formula  symmetry  theory  remark  net magnetic moment μ [μB/atom]  experiment
CrMnO₄  Cmmm  DFT-PBE  -  0.00  Mn0.5Cr0.5O2 (alloy, orthorhombically distorted rutile, CaCl2 type, Pnnm): saturation moment per atom 0.107 μB
trigonal Bi₂Mg₃  -  DFT-PBE  -  0.00  -
SrEu(CO3)2  R-3  DFT-r2SCAN  the magnetic order is undecided  0.70  -
rock salt SrSe  Fm3̄m  DFT-PBE  -  0.00  -
BaSnTeS  P4mm  r2SCAN+rVV10  -  0.00  -
AuCaAs  P6₃/mmc  DFT-r2SCAN  -  0.00  -
MgPo  F-43m  r2SCAN+rVV10  -  0.00  -
Sr₃VSbBi₂  Cmce  DFT-PBE  -  0.29  -
BaHgOTe  P63mc  HSEsol  -  0.00  -
RuCuLiF₆  C2  r2SCAN+rVV10  -  0.22  -
Mn₂Se₂S  R3̄m  DFT-r2SCAN  -  1.60  -
SnPdScLi  F4̄3m  DFT-HSE06  -  0.00  -
Na6Mn5Se8  C2  DFT-r2SCAN  the magnetic order is undecided  0.26  -
half-Heusler ErNiSb  F-43m  r2SCAN+rVV10  4f moments left out  0.00  -
IrAgKF₇  C2/c  DFT-r2SCAN  -  0.00  -
WO3  Amm2  DFT-r2SCAN  -  0.00  -
PbLiF₃  P4mm  DFT-r2SCAN  -  0.00  -
EuRh5InAs2  P4/mmm  DFT-PBE  -  0.00  -
AlTh₂H₄  I4/mcm  r2SCAN+rVV10  -  0.00  -
BiBr₃  P2₁/c  r2SCAN+D4  -  0.00  -
ZnCuSe₂  I4̄2d  DFT-r2SCAN  -  0.00  -
Ni₂Ta₅Ge₃  Cmc2₁  DFT-r2SCAN  -  0.00  -
rock salt MgSe  -  r2SCANh  -  0.00  -
YAP (AlYO₃)  -  DFT-r2SCAN  -  0.00  -